Calculated properties

Calculations on Mg3 Pd2 (P-3m1, #164) with HSE06 yield a cell volume V (Z = 1) of 94.28 Å³.
With r2SCAN, we obtain for In1 Pt3 Sc2 (P-3m1, #164) a unit cell volume of 106.0 Å³ and a number of atoms in the cell of 6.